{"formula": "K3NbO2Se2", "sg": "Fmm2, no. 42", "xc": "PBEsol", "unit cell volume (32 atoms) [Å³]": 932.3}
{"formula": "SrPt3Si2", "sg": "P6/mmm, no. 191", "xc": "r2SCAN", "unit cell volume [Å³]": 105.7, "number of atoms in the cell": 6}
{"formula": "K2Li2AsBr", "sg": "R3m", "xc": "LDA", "unit cell volume (hexagonal axes) [Å³]": 545.2, "number of atoms in the cell": 18}
{"formula": "Sr2Bi2O5", "sg": "Pnma, no. 62", "xc": "MACE-MPA-0 (machine-learned potential)", "unit cell volume (36 atoms) [Å³]": 735.2, "volume per atom [Å³]": 20.42}
{"formula": "orthorhombic LaInO3", "xc": "AM05", "unit cell volume (Z = 4) [Å³]": 279.5}
{"formula": "ZrVGe", "sg": "I4/mmm, no. 139", "xc": "r2SCAN", "unit cell volume (Z = 4) [Å³]": 202.6}
{"formula": "Ge5Si3", "sg": "P3m1", "xc": "SevenNet-0 (machine-learned potential)", "unit cell volume [Å³]": 356.7, "number of formula units Z": 2}
{"formula": "TiO(SO4)", "sg": "C2/c", "xc": "r2SCAN+D4", "unit cell volume (28 atoms) [Å³]": 328.2, "volume per atom [Å³]": 11.72}